{"compound": "Cu3TaTe4 (copper tantalum telluride)", "space_group": "P-43m, no. 215", "system": "(100) surface plane", "method": "the study of adsorption in HSE06+D4 (starting from r2SCAN's structures)", "adsorption energy E_ads of CO calculated using HSE06 with the D4 dispersion correction [eV]": -1.25}
{"compound": "MgGa2Te4", "space_group": "I-4, no. 82", "system": "(100) surface plane", "method": "the study of adsorption in HSE06+D4 (starting from r2SCAN+rVV10's structures)", "adsorption energy E_ads of CO calculated using HSE06 with the D4 dispersion correction [eV]": -0.62}
{"compound": "Cs2PbNb6Cl18", "space_group": "R-3, no. 148", "system": "(01-12) surface plane", "method": "the study of adsorption in HSE06+D4 (starting from r2SCAN+rVV10's structures)", "adsorption energy E_ads of CO calculated using HSE06 with the D4 dispersion correction [eV]": -0.25}
{"compound": "Cs3GeTe3", "space_group": "C2/c", "system": "(010) surface", "method": "the study of adsorption in HSE06+D4 (starting from r2SCAN+rVV10's structures)", "adsorption energy E_ads of CO calculated using HSE06 with the D4 dispersion correction [eV]": -0.28}